NbW4 (I4/m), slab: large
functional: RPBE
remark: −2.00 eV on another face
DFT (RPBE) adsorption energy for O*: -1.72 eV

hexagonal Na2TaW5N8 (P-6m2), (0001) surface
functional: RPBE
DFT (RPBE) adsorption energy for O*: 1.35 eV